Simulation summary

Task: estimate the DFT (r2SCAN) result for MgGaN (P4/nmm).
Answer: unscreened free-carrier plasma energy ħω_p 6.13 eV, lowest of the three principal unscreened plasma energies 0.70 eV, lowest plasmon energy 11.93 eV, plasmonic quality factor −ε1/ε2 at 633 nm 1.2 and percentage of solar radiation absorbed by an opaque slab 37 %

Task: estimate the DFT (r2SCAN) result for Au6Pd5Zr (Cmmm).
Answer: unscreened free-carrier plasma energy ħω_p 3.99 eV, lowest of the three principal unscreened plasma energies 3.55 eV, lowest plasmon energy 21.99 eV, plasmonic quality factor −ε1/ε2 at 633 nm 0.11, percentage of solar radiation absorbed by an opaque slab 37 % and fraction of daylight transmitted by a 10-nm-thick film 20 %

Task: estimate the DFT (r2SCAN) result for Ta4NiGa (P4/mcc).
Answer: unscreened free-carrier plasma energy ħω_p 2.44 eV, lowest of the three principal unscreened plasma energies 2.12 eV, lowest plasmon energy 19.36 eV, percentage of solar radiation absorbed by an opaque slab 43 %, fraction of daylight transmitted by a 10-nm-thick film 18 % and hyperbolic bandwidth 0.00 eV

Q: What does DFT (r2SCAN) give for Zn2Au8Si (Immm)?
A: The unscreened free-carrier plasma energy ħω_p is 6.65 eV, the lowest of the three principal unscreened plasma energies is 5.85 eV, the plasmonic quality factor −ε1/ε2 at 633 nm is 1.1, the percentage of solar radiation absorbed by an opaque slab is 26 %, the fraction of daylight transmitted by a 10-nm-thick film is 31 % and the hyperbolic bandwidth is 0.00 eV.

Task: estimate the DFT (r2SCAN) result for MoCr2Ga (P42/mmc).
Answer: unscreened free-carrier plasma energy ħω_p 3.46 eV, lowest plasmon energy 20.09 eV, percentage of solar radiation absorbed by an opaque slab 42 %, fraction of daylight transmitted by a 10-nm-thick film 20 % and average interband ε₂ between 800 and 2500 nm 43

Q: What does DFT (r2SCAN) give for Nb5TaSb2 (P-4m2)?
A: The unscreened free-carrier plasma energy ħω_p is 2.42 eV, the lowest of the three principal unscreened plasma energies is 2.36 eV, the lowest plasmon energy is 20.62 eV, the percentage of solar radiation absorbed by an opaque slab is 40 %, the fraction of daylight transmitted by a 10-nm-thick film is 15 % and the hyperbolic bandwidth is 0.00 eV.

Q: What does DFT (r2SCAN) give for AlMo4Nb5 (P4/mmm)?
A: The unscreened free-carrier plasma energy ħω_p is 4.48 eV, the lowest of the three principal unscreened plasma energies is 3.30 eV, the lowest plasmon energy is 15.14 eV, the plasmonic quality factor −ε1/ε2 at 633 nm is 0.09, the percentage of solar radiation absorbed by an opaque slab is 35 % and the fraction of daylight transmitted by a 10-nm-thick film is 15 %.

Q: What does DFT (r2SCAN) give for NiLaSi (P63/mmc)?
A: The unscreened free-carrier plasma energy ħω_p is 4.24 eV, the lowest of the three principal unscreened plasma energies is 2.44 eV, the lowest plasmon energy is 13.74 eV, the plasmonic quality factor −ε1/ε2 at 633 nm is 0.00, the percentage of solar radiation absorbed by an opaque slab is 41 % and the fraction of daylight transmitted by a 10-nm-thick film is 36 %.

Task: estimate the DFT (r2SCAN) result for SnVSc (P4/nmm).
Answer: unscreened free-carrier plasma energy ħω_p 2.40 eV, lowest plasmon energy 15.33 eV, percentage of solar radiation absorbed by an opaque slab 50 %, fraction of daylight transmitted by a 10-nm-thick film 30 %, hyperbolic bandwidth 0.00 eV and average interband ε₂ between 800 and 2500 nm 23

Q: What does DFT (r2SCAN) give for Pt2SrSi2 (P4/nmm)?
A: The unscreened free-carrier plasma energy ħω_p is 4.95 eV, the lowest of the three principal unscreened plasma energies is 2.62 eV, the lowest plasmon energy is 16.60 eV, the plasmonic quality factor −ε1/ε2 at 633 nm is 0.72, the percentage of solar radiation absorbed by an opaque slab is 35 % and the fraction of daylight transmitted by a 10-nm-thick film is 39 %.

Q: What does DFT (r2SCAN) give for WTa3 (P2/m)?
A: The unscreened free-carrier plasma energy ħω_p is 7.28 eV, the lowest of the three principal unscreened plasma energies is 6.78 eV, the lowest plasmon energy is 23.33 eV, the percentage of solar radiation absorbed by an opaque slab is 35 %, the fraction of daylight transmitted by a 10-nm-thick film is 27 % and the hyperbolic bandwidth is 0.00 eV.

Task: estimate the r²SCAN+rVV10 result for RbTcCl6 (R-3m).
Answer: unscreened free-carrier plasma energy ħω_p 0.91 eV, lowest of the three principal unscreened plasma energies 0.73 eV, lowest plasmon energy 22.93 eV, percentage of solar radiation absorbed by an opaque slab 83 %, fraction of daylight transmitted by a 10-nm-thick film 69 % and hyperbolic bandwidth 0.00 eV

Q: What does DFT (r2SCAN) give for ZnRu6P4 (P-6m2)?
A: The unscreened free-carrier plasma energy ħω_p is 2.98 eV, the lowest of the three principal unscreened plasma energies is 2.43 eV, the lowest plasmon energy is 22.53 eV, the percentage of solar radiation absorbed by an opaque slab is 45 %, the fraction of daylight transmitted by a 10-nm-thick film is 20 % and the hyperbolic bandwidth is 0.00 eV.

Task: estimate the DFT (r2SCAN) result for Ir6WTa (P4/mmm).
Answer: unscreened free-carrier plasma energy ħω_p 5.53 eV, lowest plasmon energy 14.35 eV, percentage of solar radiation absorbed by an opaque slab 39 %, fraction of daylight transmitted by a 10-nm-thick film 9 %, hyperbolic bandwidth 0.00 eV and average interband ε₂ between 800 and 2500 nm 29

Task: estimate the DFT (r2SCAN) result for In5Hf3 (Cmmm).
Answer: unscreened free-carrier plasma energy ħω_p 4.23 eV, lowest of the three principal unscreened plasma energies 3.49 eV, lowest plasmon energy 13.28 eV, percentage of solar radiation absorbed by an opaque slab 42 %, fraction of daylight transmitted by a 10-nm-thick film 18 % and hyperbolic bandwidth 0.00 eV

Q: What does DFT (r2SCAN) give for RuFe2Ta (P4mm)?
A: The unscreened free-carrier plasma energy ħω_p is 2.68 eV, the lowest of the three principal unscreened plasma energies is 2.59 eV, the lowest plasmon energy is 15.80 eV, the percentage of solar radiation absorbed by an opaque slab is 40 %, the fraction of daylight transmitted by a 10-nm-thick film is 14 % and the hyperbolic bandwidth is 0.00 eV.

Task: estimate the DFT (r2SCAN) result for CuZnS2 (P-4m2).
Answer: unscreened free-carrier plasma energy ħω_p 3.66 eV, lowest of the three principal unscreened plasma energies 2.98 eV, lowest plasmon energy 2.02 eV, width of the transparency window above the plasmon 0.03 eV, plasmonic quality factor −ε1/ε2 at 633 nm 0.09 and percentage of solar radiation absorbed by an opaque slab 51 %

Task: estimate the DFT (r2SCAN) result for AlInZr (I41/amd).
Answer: unscreened free-carrier plasma energy ħω_p 3.49 eV, lowest of the three principal unscreened plasma energies 3.05 eV, lowest plasmon energy 14.46 eV, percentage of solar radiation absorbed by an opaque slab 44 %, fraction of daylight transmitted by a 10-nm-thick film 21 % and hyperbolic bandwidth 0.00 eV

Q: What does DFT (r2SCAN) give for ZnCuTi4 (P4/mmm)?
A: The unscreened free-carrier plasma energy ħω_p is 3.03 eV, the lowest of the three principal unscreened plasma energies is 2.62 eV, the lowest plasmon energy is 5.49 eV, the percentage of solar radiation absorbed by an opaque slab is 42 %, the fraction of daylight transmitted by a 10-nm-thick film is 17 % and the hyperbolic bandwidth is 0.00 eV.

Task: estimate the DFT (r2SCAN) result for Ni5SiBi (P4/mmm).
Answer: unscreened free-carrier plasma energy ħω_p 3.65 eV, lowest of the three principal unscreened plasma energies 3.60 eV, lowest plasmon energy 17.25 eV, plasmonic quality factor −ε1/ε2 at 633 nm 0.42, percentage of solar radiation absorbed by an opaque slab 39 % and fraction of daylight transmitted by a 10-nm-thick film 30 %

Task: estimate the DFT (r2SCAN) result for AuRh3Ge4 (Pm).
Answer: unscreened free-carrier plasma energy ħω_p 3.63 eV, lowest of the three principal unscreened plasma energies 2.63 eV, lowest plasmon energy 18.96 eV, percentage of solar radiation absorbed by an opaque slab 48 %, fraction of daylight transmitted by a 10-nm-thick film 20 % and hyperbolic bandwidth 0.00 eV

Q: What does DFT (r2SCAN) give for Li5MgAu6 (P2/m)?
A: The unscreened free-carrier plasma energy ħω_p is 7.34 eV, the lowest of the three principal unscreened plasma energies is 7.07 eV, the lowest plasmon energy is 7.45 eV, the plasmonic quality factor −ε1/ε2 at 633 nm is 1.4, the percentage of solar radiation absorbed by an opaque slab is 19 % and the fraction of daylight transmitted by a 10-nm-thick film is 26 %.

Task: estimate the DFT (r2SCAN) result for Ag3Te (I4/mmm).
Answer: unscreened free-carrier plasma energy ħω_p 3.11 eV, lowest of the three principal unscreened plasma energies 2.98 eV, lowest plasmon energy 12.07 eV, percentage of solar radiation absorbed by an opaque slab 51 %, fraction of daylight transmitted by a 10-nm-thick film 24 % and hyperbolic bandwidth 0.00 eV

Task: estimate the DFT (r2SCAN) result for Au2ZrSc (Pm).
Answer: unscreened free-carrier plasma energy ħω_p 3.19 eV, lowest of the three principal unscreened plasma energies 2.00 eV, lowest plasmon energy 13.17 eV, plasmonic quality factor −ε1/ε2 at 633 nm 0.11, percentage of solar radiation absorbed by an opaque slab 44 % and fraction of daylight transmitted by a 10-nm-thick film 30 %

Q: What does DFT (r2SCAN) give for LaRh2Zn9 (I41/amd)?
A: The unscreened free-carrier plasma energy ħω_p is 3.39 eV, the lowest of the three principal unscreened plasma energies is 3.27 eV, the lowest plasmon energy is 13.01 eV, the plasmonic quality factor −ε1/ε2 at 633 nm is 0.36, the percentage of solar radiation absorbed by an opaque slab is 34 % and the fraction of daylight transmitted by a 10-nm-thick film is 23 %.

Task: estimate the DFT (r2SCAN) result for SnAg5Se6 (C2/m).
Answer: unscreened free-carrier plasma energy ħω_p 2.62 eV, lowest of the three principal unscreened plasma energies 2.36 eV, lowest plasmon energy 15.49 eV, plasmonic quality factor −ε1/ε2 at 633 nm 0.12, percentage of solar radiation absorbed by an opaque slab 51 % and fraction of daylight transmitted by a 10-nm-thick film 61 %

Q: What does DFT (r2SCAN) give for Mg7Ag3 (C2/m)?
A: The unscreened free-carrier plasma energy ħω_p is 6.45 eV, the lowest of the three principal unscreened plasma energies is 6.19 eV, the lowest plasmon energy is 10.18 eV, the plasmonic quality factor −ε1/ε2 at 633 nm is 1.5, the percentage of solar radiation absorbed by an opaque slab is 19 % and the fraction of daylight transmitted by a 10-nm-thick film is 21 %.

Q: What does DFT (r2SCAN) give for Zr4C2BiP (P-6m2)?
A: The unscreened free-carrier plasma energy ħω_p is 3.50 eV, the lowest of the three principal unscreened plasma energies is 1.47 eV, the lowest plasmon energy is 18.53 eV, the plasmonic quality factor −ε1/ε2 at 633 nm is 0.04, the percentage of solar radiation absorbed by an opaque slab is 43 % and the fraction of daylight transmitted by a 10-nm-thick film is 30 %.

Task: estimate the r²SCAN+U result for IrCr2MnO8 (Cmmm).
Answer: unscreened free-carrier plasma energy ħω_p 1.49 eV, lowest of the three principal unscreened plasma energies 0.92 eV, lowest plasmon energy 11.40 eV, percentage of solar radiation absorbed by an opaque slab 69 %, fraction of daylight transmitted by a 10-nm-thick film 55 % and hyperbolic bandwidth 0.00 eV

Q: What does DFT (r2SCAN) give for Pt2AlSi (P4mm)?
A: The unscreened free-carrier plasma energy ħω_p is 5.49 eV, the lowest of the three principal unscreened plasma energies is 5.17 eV, the lowest plasmon energy is 20.92 eV, the percentage of solar radiation absorbed by an opaque slab is 49 %, the fraction of daylight transmitted by a 10-nm-thick film is 29 % and the hyperbolic bandwidth is 0.00 eV.

Q: What does DFT (r2SCAN) give for SnPbFr (P4/nmm)?
A: The unscreened free-carrier plasma energy ħω_p is 3.60 eV, the lowest of the three principal unscreened plasma energies is 0.41 eV, the lowest plasmon energy is 7.89 eV, the percentage of solar radiation absorbed by an opaque slab is 55 %, the fraction of daylight transmitted by a 10-nm-thick film is 42 % and the hyperbolic bandwidth is 0.77 eV.

Q: What does DFT (r2SCAN) give for Zn5Mn4 (I4/mmm)?
A: The unscreened free-carrier plasma energy ħω_p is 4.30 eV, the lowest of the three principal unscreened plasma energies is 3.85 eV, the lowest plasmon energy is 13.30 eV, the percentage of solar radiation absorbed by an opaque slab is 42 %, the fraction of daylight transmitted by a 10-nm-thick film is 21 % and the hyperbolic bandwidth is 0.00 eV.